First-principles data

DFT-r2SCAN gives HfTiN2 (space group P4/mmm) a (ρλ)_max (worst transport axis) of 6.59 ×10⁻¹⁶ Ω m².
As measured, NbB2 (P6/mmm) has a resistivity of 12 μΩ cm (C32, hexagonal) and a resistivity of 32 μΩ cm (hexagonal). DFT-r2SCAN predicts that AlB2-type NbB2 (space group P6/mmm) has a resistivity ρa at room temperature of 10 μΩ·cm and a c-axis resistivity at room temperature of 9.9 μΩ·cm.
MACE-MPA-0 (machine-learned potential) gives orthorhombic Ca2La3YO8 (space group Amm2) a lowest zone-center optical phonon frequency (negative if imaginary) of -209.3 1/cm.
r2SCAN+rVV10 gives Tl5PaS4 (space group C2/m) a Pa spin moment magnitude (with SOC) of 0.78 μB.
DFT-r2SCAN gives Rb3CoRh2S6 (space group C2/m) a formation energy relative to the convex hull of 34 meV per atom, a cohesive energy per atom of 3.82 eV per atom and a density ρ of 4.81 g cm⁻³.
PBEsol with the coupling to phonons gives CsSrHg4 (space group P6/mmm) a Sommerfeld coefficient of 14.53 mJ/(mol K²).
DFT-r2SCAN gives the 151Eu Mössbauer parameters of orthorhombic EuAlB3O7 (space group Cmme) a δIS (Eu, rel. to EuF3) of -14.7 mm/s, a Mössbauer quadrupole coupling of europium of 26.61 mm/s, a Vzz(Eu) of 21.2 ×10²¹ V/m² and a ηQ(Eu) of 0.54.
DFT-r2SCAN gives Heusler HfPd2Sn (space group Fm-3m) ((001)-plane biaxial strain: -1.6%) a lowest zone-center optical phonon frequency (negative if imaginary) of 90.46 1/cm.
r2SCAN+rVV10 gives Fr2CdBr2Cl2 (space group I4/mmm) a formation energy relative to the convex hull of 0.0 meV per atom, a density ρ of 5.20 g cm⁻³ and a ΔEf with SOC of -1.806 eV per atom.
r2SCAN+rVV10 gives monoclinic AgCd3Cl8 (space group C2/m) a formation energy from the elements of -1.20 eV per atom.
DFT-r2SCAN gives monoclinic ScTaO4 (space group P21/c) an energy separation ΔE to the next valence band of 0.26 eV.
DFT (LDA) gives hexagonal ScNbN2 (space group P63/mmc) a calculated energy band gap of 0.00 eV.
DFT-r2SCAN gives orthorhombic ordered Sr0.25Ca0.75Ag (space group Pmm2) a 400–700 nm absorption cross section per volume of a sphere in water in the small-particle limit of 43 μm²/μm³ and a 700–1350 nm absorption cross section per volume of a sphere in water in the small-particle limit of 6.2 μm²/μm³.
DFT-r2SCAN gives tetragonal ordered MgS0.2Se0.8 (space group I4/mmm) ((001)-plane biaxial strain: +1.5%) (remark: without LO-TO splitting) a highest phonon wavenumber at q = 0 (without LO–TO splitting) of 336 1/cm.
DFT-r2SCAN gives hexagonal Hf9Mo4Ni (space group P63/mmc) an atomic volume of 19.6 Å³ per atom.
r2SCAN+U gives cubic Ca3FeAlSi3O12 (space group Ia-3) a bulk modulus divided by modulus of rigidity of 1.67, a vl of 8.87 km s⁻¹, a transverse wave speed cT of 5.12 km s⁻¹, a mean sound speed of 5.68 km s⁻¹, a ΘD of 768 K and a minimum lattice thermal conductivity κ_min of 2.2 W m-1 K-1.